DFT results

compound	space group	functional	result
barium palladium gallium silicide Ba₂Pd₆GaSi	C2/m	r2SCAN	quadrupole coupling size (Ga) 57.0 MHz; highest NQR line (Ga) 28.8 MHz; field gradient Vzz (Si) -4.37 ×10²¹ V/m²; field gradient's asymmetry (Si) 0.18
barium chromium tantalum oxide Ba₂CrTaO₆	Fm3̄m	r2SCAN+U	quadrupole coupling size (Cr) 0.105 MHz; highest NQR line (Cr) 0.053 MHz; field gradient Vzz (Ta) -0.061 ×10²¹ V/m²; field gradient's asymmetry (Ta) 0.00; quadrupole coupling size (Ta) 4.68 MHz; highest NQR line (Ta) 1.00 MHz